Computed values

* Ta2V3Ge (10-11) surface in P63/mmc, #194: r2SCAN meta-GGA surface energy 2.7 J/m2
* Ca2PtCu3 in R-3m, #166: r2SCAN meta-GGA density 7.493 g/cm³, mean distance to the nearest neighbour 2.765 Å, lattice constant a 5.211 Å, lattice constant c 13.17 Å, mean distance from the Cu site to its 6 nearest neighbours 2.624 Å
* NaAlSe2 in I4/mcm: r2SCAN meta-GGA quadrupole coupling size (Al) 3.09 MHz, highest NQR line (Al) 0.926 MHz, field gradient Vzz (Se) -12.0 ×10²¹ V/m², field gradient's asymmetry (Se) 0.81
* MnAuSn in F-43m, #216, double counting: fixed, kelvin: 600: r2SCAN+DMFT at 600 K with a fixed double counting, paramagnetic paramagnet's gap by DMFT 0.0 eV, paramagnet's largest lasting local moment along one axis by DMFT 3.97 μB, largest instantaneous local moment along one axis by DMFT 4.05 μB
* Cs4EuMg3F12 in R-3m, #166: r2SCAN meta-GGA calculated least direct gap 1.01 eV
* Ru3Rh5 in Pmm2, #25: r2SCAN meta-GGA resistivity times mean free path along worst axis 10.6 ×10⁻¹⁶ Ω m²
* SrMg2F6 in P-31m: r2SCAN meta-GGA (remark: without LO-TO splitting) top optical phonon 472 cm-1
* Mg3Zn2STe4 in R3m, #160, on the lattice of Cd3Zn2STe4: DFT (PBEsol) hole mass (harmonic mean over directions) 0.310 m_e
* HfZrCSb in P-3m1, #164: r2SCAN meta-GGA states at the Fermi level 0.46 per eV per atom
* BaBiBS4 in C2/m: r2SCAN shifted to the HSE06 gap + SOC refractive index at 589 nm (at 30° from a) 2.40, refractive index at 589 nm (at 19° from c) 2.71, refractive index at 589 nm (along b) 3.10
* SO2ClF in Pca21, #29: r2SCAN+rVV10 electron density of states mass 1.4 m_e, effective density of conduction states at 300 K 4.3e+19 per cm³, distance to the next conduction band 0.08 eV, hole mass 21 m_e, hole density of states mass 19 m_e, effective density of valence states at 300 K 2e+21 per cm³
* PdAu6Zn5 in Cmmm, #65: r2SCAN meta-GGA unscreened plasma energy of free electrons 7.21 eV, least unscreened plasma energy over polarisations 6.99 eV, plasmonic quality −ε1/ε2 at 633 nm 1.3, sunlight absorbed by an opaque piece 22 %, daylight through a 10 nm film 35 %, width of hyperbolic range 0.00 eV
* HfIr5Al4 in P4/mmm, #123: DFT-LDA (remark: doubtful: it includes the strain energy of another functional's geometry) energy of formation -1.0 eV/atom
* KTl3Sb2Se6 in C2/m, #12: r2SCAN+rVV10 energy of formation -0.5 eV/atom
* CsNpBr6 in C2/c: r2SCAN+rVV10 shifted to the HSE06 gap refractive index at 589 nm (along b) 2.28, refractive index at 589 nm (at 45° from a) 2.31, refractive index at 589 nm (at 31° from c) 2.35
* ZnC6H2O4N2·2H2O in P-1: r2SCAN+rVV10 and r2SCAN electron Frohlich coupling 3.23, electron polaron binding 184 meV, electron polaron mass 3.6 m_e, hole Frohlich coupling 3.71, hole polaron binding 216 meV, hole polaron mass 6.2 m_e
* Ca2NbN3 in C2/c, #15: r2SCAN meta-GGA hole mass (at 20° from c) 0.30 m_e, hole mass (along b) 1.3 m_e, hole mass (at 20° from the normal to the bc plane) 1.7 m_e
* LiVF3 in R3c: r2SCAN + SOC spin magnetisation 0.64 T
* YScRh2Te2 in P-4m2, #115: r2SCAN+rVV10 net moment 0.0 μB/atom
* Ba2Ir12Si7 in P-6, #174: r2SCAN meta-GGA mean Bader charge (Ba) 1.19 e, mean Bader charge (Ir) -0.94 e, mean Bader charge (Si) 1.26 e
* LaYRu2Co2B4 in C222, #21, +1.5% uniaxial strain along [100]: r2SCAN meta-GGA density of states within about 0.2 eV of the Fermi level 0.234 states/eV per atom, energy relative to the unstrained cell 2.877 meV/atom, uniaxial stress, positive in tension 4.457 GPa
* Li2BaGeO4 in I-42m, #121: vdW-DF-C09 calculated smallest direct gap 3.963 eV
* amorphous Te52Se43Ge5: r2SCAN+rVV10 (remark: a learned potential made the glass) density 5.14 g/cm³
* ZrTa8Nb2, film, in (001) orientation,, about 7 Å thick (on the ordered crystal's own axes): DFT (PBEsol) lattice constant a 3.286 Å, lattice constant b 16.88 Å, mean distance to the nearest neighbour 2.739 Å, height between the outermost atoms 6.073 Å
* SrCr2SnO6 in R3, #146: r2SCAN+U isochoric specific heat at 298 K 0.465 J/(g K)
* laitakarite (Bi4Se3), +3% biaxial strain in the (0001) plane, other dimensions held: r2SCAN+D3(BJ) lowest optical phonon at the zone centre (negative if imaginary) 17.44 cm⁻¹
* HfVMo in Imma, #74: r2SCAN, intrinsic part, bands filled at 300 K spin Hall conductivity in r2SCAN with the spin along its own flow 247 ħ/e S/cm, spin Hall conductivity in r2SCAN 177 ħ/e S/cm
* ScVGe in P4/nmm, #129: r2SCAN meta-GGA shear modulus 51.3 GPa, Young's modulus 135 GPa, Poisson ratio 0.31, density 5.48 g/cm³, hydrostatic bulk modulus 121 GPa, universal anisotropy index 6.8
* TiV(PO4)3 in R3c, #161: r2SCAN meta-GGA r2SCAN gap without the coupling 1.64 eV
* Sn2Si2CGe3 in Amm2, #38, -4.5% uniaxial strain along [001], other dimensions held: HSE06 hybrid DFT energy relative to the unstrained cell 18.33 meV/atom, uniaxial stress, positive in tension -6.019 GPa
* Y2CuAgO4 in P-3m1, 2 + 2 superlattice: HSE06 hybrid DFT energy of formation -2.5 eV/atom
* ScNbPt2Sn2 in Pmn21, #31: PET-OMat-S+D3(BJ) (machine-learned potential) shear modulus (Hill average) 57.60 GPa, Young's modulus (Hill average) 151.9 GPa, Poisson's ratio (Hill average) 0.319, longitudinal speed of sound in a polycrystal 4.594 km/s, transverse speed of sound in a polycrystal 2.369 km/s, elastic Debye temperature 287.9 K